DFT results

compound, space group, method, result
Ga4N3P, R3m, DFT (PBEsol), "unit-cell volume (hexagonal axes, 24 atoms) 318.8 Å³"
ZrHf5As8, "I-4, #82", r²SCAN+SOC, unit-cell volume (28 atoms) 534.5 Å³
HgP2, "P-3m1, #164", rVV10, unit-cell volume 72.55 Å³; number of formula units Z 1
Zn4Ca5Ge, "P4/mmm, #123", r2SCAN meta-GGA, unit-cell volume 241.2 Å³; number of formula units Z 1
NbTi2Zr, "F-43m, #216", r2SCAN meta-GGA, unit-cell volume (16 atoms) 305.0 Å³
Fe2LaSrO6, "Cm, #8", r²SCAN+U, unit-cell volume 236.2 Å³; number of atoms in the cell 20; volume per atom 11.81 Å³
PtLa2, "Pnma, #62", r2SCAN meta-GGA, unit-cell volume 347.3 Å³; number of atoms in the cell 12
ScP5, "P21/m, #11", r2SCAN meta-GGA, unit-cell volume 224.4 Å³; number of formula units Z 2; volume per atom 18.70 Å³
PtK2As2, "Cmcm, #63", HSEsol, unit-cell volume (20 atoms) 549.2 Å³
ZnCs2SiTe4, "Imm2, #44", r²SCAN+rVV10, unit-cell volume (Z = 2) 634.1 Å³
In3Ir2Ca2Ge, "Cm, #8", r2SCAN meta-GGA, unit-cell volume (16 atoms) 342.6 Å³
NaCsSb2, "Pnma, #62", r²SCAN+rVV10, unit-cell volume 603.8 Å³; number of atoms in the cell 16; volume per atom 37.74 Å³
HfSnO4, P-4m2, DFT (PBEsol), unit-cell volume 67.30 Å³; number of atoms in the cell 6
ReWS3Se, "P3m1, #156", vdW-DF, unit-cell volume (6 atoms) 121.9 Å³
In6O, "R-3m, #166", MACE-MPA-0 (machine-learned potential), unit-cell volume (hexagonal axes) 1375 Å³; number of formula units Z 6; volume per atom 32.74 Å³
Rb2NiBi2, Cmcm, DFT (PBE), unit-cell volume 743.4 Å³; number of formula units Z 4
Ta2Nb4As3Bi3, Cm, r2SCAN meta-GGA, unit-cell volume (Z = 2) 486.1 Å³; volume per atom 20.25 Å³
CsSbI6, "R-3m, #166", PBEsol+D3(BJ), unit-cell volume (hexagonal axes) 949.4 Å³; number of formula units Z 3; volume per atom 39.56 Å³
Ga3PtPd2Mg3, "P-62m, #189", r2SCAN meta-GGA, unit-cell volume 152.3 Å³; number of formula units Z 1; volume per atom 16.92 Å³
Pb2MgSe2Te, "Imm2, #44", DFT (PBEsol), unit-cell volume (Z = 2) 332.5 Å³
Mg3YCu3, P63/m, PET-MAD-S 1.6 (machine-learned potential), unit-cell volume 260.3 Å³; number of atoms in the cell 14; volume per atom 18.59 Å³
B2NP, P3m1, WC, unit-cell volume (4 atoms) 35.29 Å³
BiAl2SbO8, "Immm, #71", r2SCAN meta-GGA, unit-cell volume 255.8 Å³; number of atoms in the cell 24; volume per atom 10.66 Å³
germanium disulfide-II, -, DFT-LDA, unit-cell volume (Z = 4) 260.4 Å³